Calculated properties

Crystal & Space group & Functional & Remark & Result \\
\hline
orthorhombic Fe-Co-Sn compound Fe$_2$CoSn$_3$ & Cmmm, no. 65 & HSE06 & doubtful & conventional cell volume 229.5 Å³; number of atoms in the cell 12 \\
Ti2Ir3In2 & R-3m & r²SCAN & - & conventional cell volume (hexagonal axes) 363.7 Å³; number of atoms in the cell 21 \\
Mo4V & I4/m & GGA-PBEsol & - & cell volume 148.5 Å³; number of formula units Z 2 \\
YAuF6 & C2/m & r²SCAN & - & volume of the unit cell (Z = 4) 518.4 Å³ \\
rhombohedral InAlZnO$_4$ (indium aluminum zinc oxide) & R3m, no. 160 & PET-OMat-S (machine-learned potential) & - & cell volume (hexagonal axes, 21 atoms) 243.8 Å³ \\
beta-quartz silicon dioxide & - & SevenNet-l3i5+D3(BJ) (machine-learned potential) & - & unit cell volume (9 atoms) 124.6 Å³ \\
AgGa3As2Se2 & P-4m2 & optB88-vdW & - & unit cell volume (Z = 1) 201.8 Å³; volume per atom 25.22 Å³ \\
orthorhombic carbon & Immm, no. 71 & r2SCAN+rVV10 & - & unit cell volume (120 atoms) 1230 Å³ \\
tetragonal Cu-Al compound Cu$_8$Al & I4/mmm, no. 139 & WC & - & unit cell volume 208.8 Å³; number of formula units Z 2 \\
hexagonal La$_2$NiSnTe (lanthanum nickel tin telluride) & P6$_3$/mmc, no. 194 & r²SCAN & - & unit cell volume (Z = 2) 286.3 Å³ \\
monoclinic TiNb$_2$TaO$_8$ (titanium niobium tantalum oxide) & Pm, no. 6 & r²SCAN & - & unit-cell volume 138.3 Å³; number of atoms in the cell 12 \\
rhombohedral Li$_2$TeI$_6$ & R$\bar{3}$, no. 148 & rVV10 & - & cell volume V (hexagonal axes, 27 atoms) 943.2 Å³ \\
B2 RuGa & - & GGA-PBE & - & unit cell volume 27.80 Å³; number of formula units Z 1 \\
monoclinic Li$_2$PdO$_2$ (lithium palladium oxide) & C2, no. 5 & MACE-MPA-0 (machine-learned potential) & - & cell volume V (Z = 4) 219.6 Å³; volume per atom 10.98 Å³ \\
orthorhombic GeTiO$_4$ & Cmmm, no. 65 & SevenNet-0 (machine-learned potential) & - & unit cell volume 123.0 Å³; number of formula units Z 2; volume per atom 10.25 Å³ \\
BiSiAsO5 & R3 & r²SCAN & - & conventional cell volume (hexagonal axes, 72 atoms) 1607 Å³; volume per atom 22.32 Å³ \\